First-principles data

nickel(001)/antifluorite-structured lithium oxide (111) stack by r2SCAN+rVV10 with HSE06 band edges -> electron barrier height 4.46 eV
amorphous Al0.9Lu0.1O1.5 on GaN by r2SCAN with hybrid band edges (remark: a learned potential made the glass; this method failed a lab check: barrier for electrons) -> conduction band offset (Al0.9Lu0.1O1.5 relative to GaN) 2.383 eV
BaSiN2(010) (Cmce) covered by copper(110) (Fm-3m) by r2SCAN+rVV10 with HSE06 band edges (remark: this method failed a lab check: a barrier's change between two metals on one substrate) -> electron barrier height 3.66 eV, hole barrier height 0.477 eV
P63/mmc WB2(10-12) on I4/mmm Ba2SnO4(001) by r2SCAN+rVV10 with HSE06 band edges (remark: this method failed a lab check: a barrier's change between two metals on one substrate) -> electron barrier height 1.20 eV, hole barrier height 3.22 eV
germanium(001)–Zr2Rh interface by r2SCAN with HSE06 band edges (remark: this method failed its lab check) -> electron barrier height 0.62 eV, hole barrier height 0.04 eV
La2TiO5(010) (Pnma) covered by holmium(10-10) (P63/mmc) by r2SCAN+rVV10 with HSE06 band edges (remark: this method failed a lab check: a barrier's change between two metals on one substrate; 4f levels left out) -> electron barrier height 0.59 eV, hole barrier height 4.51 eV
ScSi on Si(111), with segregated Pd by r2SCAN with HSE06 band edges (remark: this method failed its lab check) -> electron barrier height 0.50 eV, hole barrier height 0.62 eV
zinc oxide (10-10)–rhenium monosilicide interface by r2SCAN with HSE06 band edges (remark: this method failed its lab check) -> electron barrier height -0.09 eV, hole barrier height 2.59 eV
Fm-3m Pd(111) on P63/mmc Na3Sb(0001) by r2SCAN+rVV10 with HSE06 band edges (remark: this method failed a lab check: a barrier's change between two metals on one substrate) -> electron barrier height 0.0948 eV, hole barrier height 0.793 eV
Fm-3m LaMg3(100) on Fm-3m SrO(100) by r2SCAN+rVV10 with HSE06 band edges (remark: this method failed a lab check: a barrier's change between two metals on one substrate) -> electron barrier height 0.646 eV, hole barrier height 4.13 eV
tin(100)/olivine-structured magnesium orthosilicate (100) stack by r2SCAN+rVV10 with HSE06 band edges -> electron barrier height 3.55 eV
AlGaAs2(110)–niobium diboride interface by r2SCAN with HSE06 band edges (remark: this method failed a lab check: a barrier's change between two contacts on one III–V crystal; this method failed a lab check: a barrier's change between two nitrides or other such compounds on Si or Ge) -> electron barrier height 0.57 eV, hole barrier height 1.17 eV